First-principles data

Q: What does DFT-LDA give for tetragonal MnPt5As (space group P4/mmm)?
A: The cell volume V (Z = 1) is 106.0 Å³.

Q: What does HSE give for NaAgGaBO4 (space group I-4)?
A: The cell volume V is 175.7 Å³, the number of atoms in the cell is 16 and the volume per atom is 10.98 Å³.

Q: What does r2SCAN+rVV10 give for triclinic Fr2CuAsS4 (space group P-1)?
A: The cell volume V (Z = 2) is 461.1 Å³.

Q: What does r2SCANh give for monoclinic Cu5InSi2Se8 (space group C2)?
A: The cell volume V is 2071 Å³, the number of atoms in the cell is 96 and the volume per atom is 21.57 Å³.

Task: estimate the r²SCAN result for orthorhombic V3AsN (space group Cmcm).
Answer: cell volume V 236.9 Å³ and number of formula units Z 4

Q: What does r²SCAN give for Cd4ZnTe5 (space group R3m)?
A: The cell volume V (hexagonal axes, 30 atoms) is 1018 Å³ and the volume per atom is 33.94 Å³.

Q: What does r2SCAN+rVV10 give for rhombohedral K3Au3Sb2 (space group R-3m)?
A: The cell volume V (hexagonal axes, Z = 3) is 706.6 Å³.

Q: What does r2SCAN+rVV10 give for monoclinic YC2O4Cl3 (space group C2/m)?
A: The cell volume V (Z = 4) is 822.4 Å³.

Q: What does r2SCAN+U give for monoclinic Cs2Zn3PuF12 (space group C2/m)?
A: The cell volume V (36 atoms) is 618.1 Å³.

Task: estimate the r²SCAN result for monoclinic Pb2CdSeTe2 (space group C2/m).
Answer: cell volume V (Z = 4) 747.2 Å³

Task: estimate the r²SCAN result for Rh3Au3Zn4 (space group Pmma).
Answer: cell volume V (Z = 2) 293.2 Å³

Q: What does r2SCANh give for monoclinic TaPt3 (space group P2_1/m)?
A: The cell volume V (Z = 4) is 247.7 Å³ and the volume per atom is 15.48 Å³.

Task: estimate the HSEsol result for Ag2HgSnTe4 (space group I-4).
Answer: cell volume V 523.4 Å³ and number of atoms in the cell 16

Q: What does r²SCAN give for Y3SbO7 (space group Cmcm)?
A: The cell volume V is 581.2 Å³ and the number of atoms in the cell is 44.

Task: estimate the PET-MAD-S 1.6 (machine-learned potential) result for orthorhombic SrBi (space group Cmcm) (remark: doubtful: it relaxed to a cell whose proportions differ from the given one's by over 8%).
Answer: cell volume V 303.8 Å³ and number of formula units Z 4

Task: estimate the HSE result for orthorhombic ScTaO4 (space group P2_12_12).
Answer: cell volume V (Z = 2) 140.2 Å³

Q: What does PET-OMat-S+D3(BJ) (machine-learned potential) give for orthorhombic Au2ZnSiSe4 (space group Pmn2_1)?
A: The cell volume V is 374.2 Å³ and the number of atoms in the cell is 16.

Q: What does r²SCAN give for rhombohedral KBiFeOsO6 (space group R3)?
A: The cell volume V (hexagonal axes, 30 atoms) is 376.8 Å³.

Task: estimate the r²SCAN result for monoclinic NiCr2S4 (space group C2/m).
Answer: cell volume V 228.5 Å³, number of atoms in the cell 14 and volume per atom 16.32 Å³

Q: What does MACE-MPA-0 (machine-learned potential) give for cubic Cs2MoNaF6 (space group Fm-3m)?
A: The cell volume V is 749.1 Å³ and the number of formula units Z is 4.

Q: What does HSE give for HfPtCuZn (space group F-43m)?
A: The cell volume V (Z = 4) is 251.2 Å³.

Q: What does HISS give for rhombohedral Cs3RbGd4Se8 (space group R-3m)?
A: The cell volume V (hexagonal axes) is 1571 Å³ and the number of formula units Z is 3.

Task: estimate the MS0 result for hexagonal MgCdCu3Sn (space group P6_3mc).
Answer: cell volume V 190.4 Å³ and number of formula units Z 2

Q: What does PET-OMat-S (machine-learned potential) give for rhombohedral In4AlPSb4 (space group R3m)?
A: The cell volume V (hexagonal axes) is 994.8 Å³, the number of formula units Z is 3 and the volume per atom is 33.16 Å³.